[r²SCAN] HfTi₅N₄ [C2/m]: volume of the unit cell = 235.8 Å³, number of formula units Z = 2
[GGA-PBEsol] Hf3TiRh4P4 [P-43m]: cell volume = 200.1 Å³, number of formula units Z = 1, volume per atom = 16.67 Å³